Computed values

AgPtAsS2 (Cmc2_1)
functional: r2SCAN
second-order elastic constant C11: 151 GPa
second-order elastic constant C12: 85.1 GPa
second-order elastic constant C13: 54.5 GPa
second-order elastic constant C22: 153 GPa
second-order elastic constant C23: 67.1 GPa
second-order elastic constant C33: 206 GPa

Sr3Ge2B6O16 (P-1)
functional: r2SCAN
second-order elastic constant C44: 46.1 GPa
second-order elastic constant C55: 71.2 GPa
second-order elastic constant C66: 35.7 GPa
second-order elastic constant C14: -1.2 GPa
second-order elastic constant C15: -0.3 GPa
second-order elastic constant C16: 3.5 GPa

Ti3TaFe (C2/m)
functional: r2SCAN
second-order elastic constant C11: 229 GPa
second-order elastic constant C12: 87.4 GPa
second-order elastic constant C13: 108 GPa
second-order elastic constant C22: 218 GPa
second-order elastic constant C23: 93.7 GPa
second-order elastic constant C33: 190 GPa

Ag5PdF8 (I-4)
functional: r2SCAN
second-order elastic constant C16: -5.2 GPa

CaAu2In (Fm-3m)
functional: r2SCAN
second-order elastic constant C11: 91.1 GPa
second-order elastic constant C12: 62.7 GPa
second-order elastic constant C44: 22.8 GPa

CoNi8Cu2 (C2/m)
functional: r2SCAN
second-order elastic constant C44: 135 GPa
second-order elastic constant C55: 62.5 GPa
second-order elastic constant C66: 131 GPa
second-order elastic constant C15: -32.9 GPa
second-order elastic constant C25: -0.6 GPa
second-order elastic constant C35: 30.6 GPa

Zr5Ti7O24 (Pc)
functional: r2SCAN
second-order elastic constant C11: 187 GPa
second-order elastic constant C12: 123 GPa
second-order elastic constant C13: 91.6 GPa
second-order elastic constant C22: 393 GPa
second-order elastic constant C23: 174 GPa
second-order elastic constant C33: 382 GPa

YSc2P3 (Immm)
functional: r2SCAN
second-order elastic constant C11: 183 GPa
second-order elastic constant C12: 36.4 GPa
second-order elastic constant C13: 72.4 GPa
second-order elastic constant C22: 215 GPa
second-order elastic constant C23: 36.8 GPa
second-order elastic constant C33: 181 GPa

Ba2NiRuGa6 (R-3m)
functional: r2SCAN
second-order elastic constant C11: 125 GPa
second-order elastic constant C12: 55.3 GPa
second-order elastic constant C13: 50.8 GPa
second-order elastic constant C33: 119 GPa
second-order elastic constant C44: 56.1 GPa
second-order elastic constant C14: -19.8 GPa

Ca2CoNbO6 (P2_1/c)
functional: r²SCAN+U
second-order elastic constant C44: 111 GPa
second-order elastic constant C55: 97.6 GPa
second-order elastic constant C66: 124 GPa
second-order elastic constant C15: -0.7 GPa
second-order elastic constant C25: -4.3 GPa
second-order elastic constant C35: 8.4 GPa

Heusler Co2FeGa
functional: r2SCAN
second-order elastic constant C11: 284 GPa
second-order elastic constant C12: 163 GPa
second-order elastic constant C44: 152 GPa

FeBr2 (C2/m)
functional: r²SCAN+U+rVV10
remark: elastically unstable
second-order elastic constant C44: 4.8 GPa
second-order elastic constant C55: 6.7 GPa
second-order elastic constant C66: -7.0 GPa
second-order elastic constant C15: -1.8 GPa
second-order elastic constant C25: 1.8 GPa
second-order elastic constant C35: -0.1 GPa

TiNbCr (Imma)
functional: r2SCAN
second-order elastic constant C11: 181 GPa
second-order elastic constant C12: 85.1 GPa
second-order elastic constant C13: 71.5 GPa
second-order elastic constant C22: 214 GPa
second-order elastic constant C23: 107 GPa
second-order elastic constant C33: 159 GPa

La2Mo2O9 (P1)
functional: r2SCAN
second-order elastic constant C45: 0.9 GPa
second-order elastic constant C46: -1.0 GPa
second-order elastic constant C56: -6.6 GPa

Lu2Ni3Si5 (Ibam)
functional: r2SCAN
second-order elastic constant C11: 231 GPa
second-order elastic constant C12: 123 GPa
second-order elastic constant C13: 104 GPa
second-order elastic constant C22: 242 GPa
second-order elastic constant C23: 96.7 GPa
second-order elastic constant C33: 224 GPa

La6RhIr (P-31c)
functional: r2SCAN
second-order elastic constant C11: 54.7 GPa
second-order elastic constant C12: 26.1 GPa
second-order elastic constant C13: 25.1 GPa
second-order elastic constant C33: 64.5 GPa
second-order elastic constant C44: 12.4 GPa
second-order elastic constant C15: -0.4 GPa

La3NiC4 (C2/m)
functional: r2SCAN
second-order elastic constant C11: 223 GPa
second-order elastic constant C12: 48.7 GPa
second-order elastic constant C13: 69.3 GPa
second-order elastic constant C22: 140 GPa
second-order elastic constant C23: 64.8 GPa
second-order elastic constant C33: 113 GPa

Zr5In4Al (P4/mmm)
functional: r2SCAN
second-order elastic constant C11: 174 GPa
second-order elastic constant C12: 61.9 GPa
second-order elastic constant C13: 72.5 GPa
second-order elastic constant C33: 156 GPa
second-order elastic constant C44: 84.5 GPa
second-order elastic constant C66: 34.4 GPa

TiRu6Ga5 (Cmmm)
functional: r2SCAN
second-order elastic constant C44: 125 GPa
second-order elastic constant C55: 116 GPa
second-order elastic constant C66: 86.1 GPa

Au2In3 (P63/mmc)
functional: r2SCAN
second-order elastic constant C11: 91.5 GPa
second-order elastic constant C12: 66.4 GPa
second-order elastic constant C13: 63.2 GPa
second-order elastic constant C33: 131 GPa
second-order elastic constant C44: 27.3 GPa

ZnNiCr4S8 (F-43m)
functional: r2SCAN
remark: elastically unstable
second-order elastic constant C11: 107 GPa
second-order elastic constant C12: 85.3 GPa
second-order elastic constant C44: 34.7 GPa

La3Ga2 (C2/c)
functional: r2SCAN
second-order elastic constant C46: 4.3 GPa

Ba3SrMg2Te2O12 (R3m)
functional: r2SCAN
second-order elastic constant C11: 251 GPa
second-order elastic constant C12: 74.2 GPa
second-order elastic constant C13: 60.6 GPa
second-order elastic constant C33: 264 GPa
second-order elastic constant C44: 74.1 GPa
second-order elastic constant C14: -18.8 GPa

NaClO2 (C2/c)
functional: r2SCAN
second-order elastic constant C44: 8.7 GPa
second-order elastic constant C55: 17.0 GPa
second-order elastic constant C66: 11.1 GPa
second-order elastic constant C15: -14.8 GPa
second-order elastic constant C25: -0.9 GPa
second-order elastic constant C35: -7.4 GPa